r²SCAN run on BN, C migration by the interstitial mechanism, hexagonal, charge -2 (remark: this method missed its lab check) finished: hopping barrier within the (0 0 1) plane = 0.95 eV
r²SCAN+rVV10 run on Cu6NbVTe8 (space group P-42m) finished: basal-plane hole effective mass = 0.52 m₀, effective mass of holes in the c direction = 0.69 m₀
r²SCAN run on V₆Mo₅Fe intermetallic (space group Immm, No. 71) finished: maximum ρλ over the transport axes = 9.70 ×10⁻¹⁶ Ω m², current spin polarisation P = -24 %
r²SCAN+rVV10 run on bismuth platinum telluride (BiPtTe) (space group Pmn2₁, No. 31) finished: mass per unit volume = 11.30 g/cm3, decomposition energy ΔE_d (compound minus competing phases) = 15 meV atom⁻¹, atomization energy per atom = 4.08 eV per atom, density of states at the Fermi energy = 0.51 per eV per atom [experiment: BiPtTe (maslovite, Pa-3): density = 11.81 g/cm³ (calculated from X-ray cell)]
r²SCAN+rVV10 run on Sr3AsN (space group P21/m) finished: energy above hull (E_hull) = 130 meV atom⁻¹, atomization energy per atom = 3.75 eV per atom, mass per unit volume = 3.75 g/cm3
r²SCAN run on NiZn intermetallic (space group C2/m, No. 12) finished: maximum ρλ over the transport axes = 9.89 ×10⁻¹⁶ Ω m²
r²SCAN+rVV10 run on bismuth tin telluride (Bi₆SnTe₁₀) (space group R-3m, No. 166) finished: ΔE_f = -0.27 eV per atom [experiment: formation enthalpy = -338.6 kJ/mol (298 K, EMF)]
r²SCAN run on praseodymium cobalt phosphide (Pr₂Co₁₂P₇) (space group P-6, No. 174) finished: total magnetic moment without the 4f contribution = 9.42 μB per formula unit, magnetisation excluding the 4f contribution = 0.42 T, P(E_F) in % without 4f magnetic moments = 75
r²SCAN run on iron aluminum germanide (Fe₄AlGe) (space group C2/m, No. 12) finished: maximum ρλ over the transport axes = 12.7 ×10⁻¹⁶ Ω m², current spin polarisation P = 44 %
GGA-PBEsol run on Ag₂Zn₃ intermetallic (space group R-3m, No. 166) (remark: without LO-TO splitting) finished: highest optical phonon frequency at Γ = 173 cm-1
r²SCAN+rVV10 shifted to the HSE06 gap run on Zr₂Te₄O₁₁Cl₂ (space group P-1, No. 2) finished: absorption threshold for vertical transitions at α = 1 μm⁻¹ = 4.42 eV, computed onset energy in excess of the band gap E_g = 0.23 eV, absorption threshold for vertical transitions at α = 10 μm⁻¹ = 4.57 eV, absorption coefficient at 589 nm from direct transitions = 0.00 per μm, limiting efficiency of a 0.5-micrometre-thick solar cell based on the direct absorption spectrum = 0.0 %
r²SCAN run on NbV14W (space group Cmmm) finished: C44 = 65.6 GPa, C55 = 29.7 GPa, C66 = 52.3 GPa
r²SCAN run on cesium cobalt neptunium sulfide (CsCoNp₂S₄) (space group Cmcm, No. 63) finished: ΔE_f = -1.69 eV per atom
r²SCAN run on BaIrIn₂ intermetallic (space group Cmcm, No. 63) finished: Fermi-level DOS including spin-orbit effects = 0.50 per eV per atom
r²SCAN run on Rh₄Al intermetallic (space group I4/m, No. 87) finished: volume per atom = 13.7 Å^3/atom
r²SCAN+rVV10 run on ordered W₀.₅Mo₀.₅SeS (space group P-3m1, No. 164), at a temperature of 300 K finished: median MFP of heat-carrying phonons = 220 nm, v_median of heat-carrying phonons = 2.9 km s⁻¹, median relaxation time of heat-carrying phonons = 56 ps
r²SCAN+rVV10 run on MgCdTe2 (space group I-42d), neutral Te vacancy, Te-rich finished: E_f (unrelaxed) = 4.11 eV, Δμ_tot = 0.0 μB
r²SCAN+U run on EuSr₂SbBr₃ (space group P4/mmm, No. 123) finished: Weiss constant θ = -22 K
HISS run on Y2Sc2Se3S (space group Pm), -3% biaxial strain in the (001) plane finished: density of states within about 0.2 eV of the Fermi energy = 0.154 states/eV per atom, E(ε) − E(0) = 19.32 meV atom⁻¹, mean in-plane stress (negative in compression) = -4.973 GPa
r²SCAN run on La₈Au₂In intermetallic (space group C2/m, No. 12) finished: absorption cross section per unit volume of a small sphere in water from 400 to 700 nm = 19 μm²/μm³, absorption cross section per unit volume of a small sphere in water from 700 to 1350 nm = 3.9 μm²/μm³
r²SCAN+rVV10 run on yttrium magnesium indium telluride (Y₃MgIn₃Te₈) (space group R-3m, No. 166) finished: plasma frequency ω_p = 2.15 eV, v_F,rms = 3.55 ×10⁵ m/s, product of resistivity and mean free path = 41.6 ×10⁻¹⁶ Ω m², lowest free-carrier plasma energy = 2.01 eV, largest principal plasma frequency = 2.41 eV, product of bulk resistivity and mean free path (ρ_0λ) along the optimal axis = 36.8 ×10⁻¹⁶ Ω m²
r²SCAN+D3(BJ) run on Hf3ZrS2Se6 (space group Pm), sheet, 2 layers finished: cleavage energy = 0.36 J/m2
AMSET without the carriers' screening of phonons (r²SCAN's bands fitted to HSE06's, with spin-orbit coupling) run on Zr₂N₂S (space group P6₃/mmc, No. 194) finished: polar optical phonon (POP) fraction of intrinsic hole scattering at 600 K = 100 %, best-to-worst-axis S²σ ratio at 600 K from AMSET, at the hole concentration that maximises the best-axis S²σ = 1.1, p-type PF_max (AMSET, best axis, 600 K) = 4.2 μW/(cm K²), AMSET electrical conductivity at 600 K for a hole concentration of 10¹⁹ cm⁻³ = 48 S/cm, hole mobility at p = 10¹⁹ cm⁻³ and 600 K (AMSET) = 30 cm² V⁻¹ s⁻¹
GGA-PBEsol run on ScTeH (space group P-6m2, No. 187) finished: ΔE_f = -1.03 eV per atom